DFT results

formula, symmetry, theory, remark, result
orthorhombic Rb2NiAs2, #63, r²SCAN, -, net magnetic moment per formula unit 0.00 μB
orthorhombic Fe7Co, #65, PBE, -, magnetic moment per formula unit 18.34 μB
orthorhombic Zn2SiS2, #44, HSE06, -, total magnetic moment 0.00 μB/formula unit
Ba2Cu3O4Cl2, I4/mmm, PBEsol, -, net moment 0.71 μB/formula unit
MnHfSb2, P-3m1, AM05, -, magnetic moment 3.90 μB per formula unit
tetragonal Hf2CuSb3, #115, PBE, -, total spin moment per formula unit 0.00 μB
tetragonal LaSc2GaN4, #121, r²SCAN, -, magnetic moment 0.00 μB/formula unit
monoclinic Rb2Cu(CO3)2, #12, r²SCAN, -, total spin moment per formula unit 0.00 μB
orthorhombic Hg3Te2I2, #74, r²SCAN+D3, -, total spin moment per formula unit 0.00 μB
trigonal NdPdCl, #164, r²SCAN+rVV10, 4f moments left out, magnetic moment 0.00 μB per formula unit
hexagonal PtAg5, #189, r²SCAN, -, total spin moment 0.00 μB/formula unit
monoclinic Nb3V2N5, #12, PBE, not the ground state, net magnetic moment 1.64 μB/formula unit
Fe3Co3Ge2, Pmmm, r²SCAN, -, total spin moment 11.46 μB per formula unit
K2MoCl6, Fm-3m, revPBE, other calculations of this phase find no net moment, net moment per formula unit 2.00 μB
rhombohedral La2GeICl, #160, r²SCAN+D4, -, total spin moment per formula unit 0.00 μB
rhombohedral Cr4Te3Se5, #146, HSE06, another spin order may be lower, total spin moment 14.00 μB/formula unit
LiTbMgHg4, R3m, r²SCAN, 4f moments left out, total magnetic moment 0.00 μB per formula unit
monoclinic Ti2GaSi, #4, r²SCAN, -, magnetic moment 0.00 μB per formula unit
monoclinic Co3AsO8, #12, r²SCAN+U, -, net moment 0.00 μB/formula unit
YIrZn, Cmcm, r²SCAN, -, total magnetic moment 0.00 μB/formula unit
rhombohedral CaCoZr2O6, #148, r²SCAN, the magnetic order is undecided, net moment per formula unit 3.0 μB
AlICl6, P21, r²SCAN+rVV10, -, net moment 0.00 μB/formula unit
Li5GdO4, Pmmn, PBE+U, another spin order may be lower, net magnetic moment per formula unit 7.0 μB
triclinic Sb3AsO2S4, #1, r²SCAN+D4, -, net moment per formula unit 0.00 μB
monoclinic NiFe4W3O16, #5, r²SCAN+U, the magnetic order is undecided, total magnetic moment per formula unit 8.00 μB
cubic Na2BeF4 (sodium tetrafluoroberyllate), #227, r²SCAN, -, magnetic moment per formula unit 0.00 μB
orthorhombic Fe2NF2Cl, #47, PBEsol, not the ground state, magnetic moment 4.19 μB per formula unit
B2 HfRu, Pm-3m, r²SCAN, -, total magnetic moment 0.00 μB/formula unit
tetragonal MoNi8, #139, PBE, -, magnetic moment per formula unit 0.35 μB
trigonal HgMnSeTe, #156, LDA, another spin order may be lower, magnetic moment 4.99 μB/formula unit
rhombohedral Nb2BiH2Te, #160, PBE, -, magnetic moment per formula unit 0.00 μB
orthorhombic YB2C, #55, r²SCAN, -, total magnetic moment 0.00 μB/formula unit